DFT results

1. C20H30Br2Th (space group Fmm2): r2SCAN with spin–orbit coupling valence spin splitting 3 meV, conduction spin splitting 17 meV
2. Ra(IO<sub>3</sub>)<sub>2</sub> (space group C2/c): r2SCAN with spin–orbit coupling valence spin splitting 0.00 meV, valence spin splitting coefficient α 0.00 eV Å, conduction spin splitting 0.00 meV, conduction spin splitting coefficient α 0.00 eV Å
3. C<sub>14</sub>H<sub>4</sub>N<sub>2</sub>O<sub>8</sub>Pb<sub>2</sub> (space group C2/c): r2SCAN with spin–orbit coupling valence spin splitting 0.00 meV, valence spin splitting coefficient α 0.00 eV Å, conduction spin splitting 0.00 meV, conduction spin splitting coefficient α 0.00 eV Å
4. K<sub>3</sub>LiPd<sub>2</sub>O<sub>6</sub> (space group C2/m): r2SCAN with spin–orbit coupling valence spin splitting 0.00 meV, valence spin splitting coefficient α 0.00 eV Å, conduction spin splitting 0.00 meV, conduction spin splitting coefficient α 0.00 eV Å
5. Tl<sub>3</sub>IBrF (space group P2<sub>1</sub>/m): r2SCAN with spin–orbit coupling valence spin splitting 0.00 meV, valence spin splitting coefficient α 0.00 eV Å, conduction spin splitting 0.00 meV, conduction spin splitting coefficient α 0.00 eV Å
6. AlGeO<sub>3</sub> (space group P-31m): r2SCAN with spin–orbit coupling valence spin splitting 0.00 meV, valence spin splitting coefficient α 0.00 eV Å, conduction spin splitting 0.00 meV, conduction spin splitting coefficient α 0.00 eV Å
7. KZn4As2P (space group P4/mmm): r2SCAN with spin–orbit coupling valence spin splitting 0.00 meV, valence spin splitting coefficient α 0.00 eV Å, conduction spin splitting 0.00 meV, conduction spin splitting coefficient α 0.00 eV Å
8. Sb<sub>2</sub>OTe<sub>2</sub> (space group C2/m): r2SCAN with spin–orbit coupling valence spin splitting 0.00 meV, valence spin splitting coefficient α 0.00 eV Å, conduction spin splitting 0.00 meV, conduction spin splitting coefficient α 0.00 eV Å
9. Cs<sub>2</sub>LiBiBr<sub>6</sub> (space group Fm-3m): r2SCAN with spin–orbit coupling valence spin splitting 0.00 meV, valence spin splitting coefficient α 0.00 eV Å, conduction spin splitting 0.00 meV, conduction spin splitting coefficient α 0.00 eV Å
10. C<sub>11</sub>H<sub>11</sub>ClN<sub>2</sub>O<sub>3</sub> (space group P-1): r2SCAN with spin–orbit coupling valence spin splitting 0.00 meV, valence spin splitting coefficient α 0.00 eV Å, conduction spin splitting 0.00 meV, conduction spin splitting coefficient α 0.00 eV Å
11. BaNiN<sub>3</sub> (space group C2/m): r2SCAN with spin–orbit coupling valence spin splitting 0.00 meV, valence spin splitting coefficient α 0.00 eV Å, conduction spin splitting 0.00 meV, conduction spin splitting coefficient α 0.00 eV Å
12. ThIrSb (space group F-43m): r2SCAN with spin–orbit coupling valence spin splitting 18 meV, conduction spin splitting 0.00 meV
13. LiSnO(AsO4) (space group C2/c): r2SCAN with spin–orbit coupling valence spin splitting 0.00 meV, valence spin splitting coefficient α 0.00 eV Å, conduction spin splitting 0.00 meV, conduction spin splitting coefficient α 0.00 eV Å
14. Sr<sub>2</sub>Ca<sub>3</sub>Sb<sub>4</sub> (space group P2<sub>1</sub>/c): r2SCAN with spin–orbit coupling valence spin splitting 0.00 meV, valence spin splitting coefficient α 0.00 eV Å, conduction spin splitting 0.00 meV, conduction spin splitting coefficient α 0.00 eV Å
15. ScIn<sub>3</sub>S<sub>6</sub> (space group P2<sub>1</sub>/m): r2SCAN with spin–orbit coupling valence spin splitting 0.00 meV, valence spin splitting coefficient α 0.00 eV Å, conduction spin splitting 0.00 meV, conduction spin splitting coefficient α 0.00 eV Å